Q: What does DFT-r2SCAN give for La₂Mg₄IrPd [Amm2]?
A: The worst-axis resistivity scaling figure of merit ρ_0 × λ is 37.0 ×10⁻¹⁶ Ω m².

Q: What does DFT-r2SCAN give for Ca₃Zn₂In₄ [C2/m]?
A: The worst-axis resistivity scaling figure of merit ρ_0 × λ is 42.4 ×10⁻¹⁶ Ω m².

Task: estimate the DFT-r2SCAN result for BaInGe₂ [Pnma].
Answer: worst-axis resistivity scaling figure of merit ρ_0 × λ 133 ×10⁻¹⁶ Ω m²

Task: estimate the DFT-r2SCAN result for SrRhCd₂ [Cmcm].
Answer: worst-axis resistivity scaling figure of merit ρ_0 × λ 30.3 ×10⁻¹⁶ Ω m²

Task: estimate the DFT-r2SCAN result for LaPdPtSb2 [P4/nmm].
Answer: worst-axis resistivity scaling figure of merit ρ_0 × λ 61.4 ×10⁻¹⁶ Ω m²

Task: estimate the DFT-r2SCAN result for CaNi₂Sn [R3̄m].
Answer: worst-axis resistivity scaling figure of merit ρ_0 × λ 32.6 ×10⁻¹⁶ Ω m²

Task: estimate the r²SCAN+rVV10 result for Y₆Ge₃TeS₂ [C2/m].
Answer: worst-axis resistivity scaling figure of merit ρ_0 × λ 74.9 ×10⁻¹⁶ Ω m²

Task: estimate the DFT-r2SCAN result for Li2Mg2IrAuIn2 [P-4m2].
Answer: worst-axis resistivity scaling figure of merit ρ_0 × λ 13.6 ×10⁻¹⁶ Ω m²